Simulation summary

Zn2SnGeO6 (space group R3) | r2SCAN | volume of the conventional unit cell (hexagonal axes): 310.5 Å³ | number of atoms in the cell: 30